Computed values

## orthorhombic BiInSe3 (Cmc21, no. 36)
r2SCAN+rVV10 results
remark: elastically unstable
elastic constant C44: -7.9 GPa
elastic constant C55: 23.8 GPa
elastic constant C66: 14.1 GPa

## monoclinic Ni7Zn3 (C2/m, no. 12)
r2SCAN with spin–orbit coupling results
dimensionless magnetic hardness (κ): 3.01
upper bound on (BH)_max: 14 kJ/m³
spin magnetization: 0.26 T

## cubic Y2Ir6B (Fm-3m, no. 225)
PET-MAD-S 1.6 (machine-learned potential) results
volume: 15.5 Å³/atom

## Hf2Si on Si(001), with segregated La
r2SCAN with HSE06 band edges results
remark: this method failed its lab check
Schottky barrier to the conduction band: 0.25 eV
Schottky barrier to the valence band: 0.87 eV

## monoclinic YHfSnN3 (P21/m, no. 11)
r2SCAN+rVV10 results
calculated electronic band gap: 1.70 eV

## La3O3S (R-3), at 300 K
DFT (r2SCAN) results
cubic-to-harmonic force ratio in percent at classical thermal displacements: 16
percent of heat-carrying phonon scattering due to four-phonon processes: 3
coherence contribution to lattice thermal conductivity in percent: 3

## HfTiAl4 (F-43m)
DFT (r2SCAN) results
remark: metallic, and in good metals electrons carry most of the heat
K/G: 1.18
longitudinal wave velocity: 6.87 km s⁻¹
transverse sound velocity: 4.33 km s⁻¹
mean sound velocity v_m: 4.76 km s⁻¹
θ_D: 557 K
minimum lattice contribution to the thermal conductivity: 1.3 W/mK

## Sc3AsTe3 (P21/m), (001) surface
RPBE results
RPBE-calculated hydrogen adsorption energy ΔE_H*: 0.58 eV
OH adsorption energy (RPBE): -0.06 eV
H adsorption energy minus OH adsorption energy (RPBE): 0.64 eV